Computed values

compound, space group, method, result
Y3Pt12Zn, P4/mmm, r2SCAN, bare Drude plasma energy 3.91 eV; lowest principal unscreened plasma frequency 2.67 eV; lowest plasmon energy 12.83 eV; solar absorptance of an opaque sample 41 %; fraction of daylight transmitted by a 10-nm-thick film 13 %; width of the photon-energy range with hyperbolic dispersion 0.00 eV
LaAgAu2, Pmmn, r2SCAN, bare Drude plasma energy 4.17 eV; lowest principal unscreened plasma frequency 3.13 eV; lowest plasmon energy 10.81 eV; Q_LSP (−ε′/ε″) at 633 nm 0.35; solar absorptance of an opaque sample 40 %; fraction of daylight transmitted by a 10-nm-thick film 32 %
Er2Mo2C3, C2/m, r2SCAN, bare Drude plasma energy 3.06 eV; lowest principal unscreened plasma frequency 2.41 eV; lowest plasmon energy 18.19 eV; Q_LSP (−ε′/ε″) at 633 nm 0.05; solar absorptance of an opaque sample 48 %; fraction of daylight transmitted by a 10-nm-thick film 33 %
NiRhGe2, Pmn21, r2SCAN, bare Drude plasma energy 3.55 eV; lowest principal unscreened plasma frequency 2.68 eV; lowest plasmon energy 19.12 eV; solar absorptance of an opaque sample 47 %; fraction of daylight transmitted by a 10-nm-thick film 21 %; width of the photon-energy range with hyperbolic dispersion 0.02 eV
CaAuGaAl, C2/m, r2SCAN, bare Drude plasma energy 4.63 eV; lowest principal unscreened plasma frequency 4.20 eV; lowest plasmon energy 13.16 eV; Q_LSP (−ε′/ε″) at 633 nm 0.06; solar absorptance of an opaque sample 41 %; fraction of daylight transmitted by a 10-nm-thick film 22 %
CaCePt2As2, P-3m1, r2SCAN, bare Drude plasma energy 3.12 eV; lowest principal unscreened plasma frequency 0.90 eV; lowest plasmon energy 14.20 eV; solar absorptance of an opaque sample 52 %; fraction of daylight transmitted by a 10-nm-thick film 39 %; width of the photon-energy range with hyperbolic dispersion 0.09 eV
SrY3Mg4, P4/mmm, r2SCAN, bare Drude plasma energy 3.19 eV; lowest principal unscreened plasma frequency 3.10 eV; lowest plasmon energy 10.82 eV; Q_LSP (−ε′/ε″) at 633 nm 0.28; solar absorptance of an opaque sample 43 %; fraction of daylight transmitted by a 10-nm-thick film 34 %
LaIrGa, P63/mmc, r2SCAN, bare Drude plasma energy 4.55 eV; lowest plasmon energy 13.28 eV; solar absorptance of an opaque sample 41 %; fraction of daylight transmitted by a 10-nm-thick film 24 %; width of the photon-energy range with hyperbolic dispersion 0.00 eV; mean imaginary part of the interband dielectric function from 800 to 2500 nm 31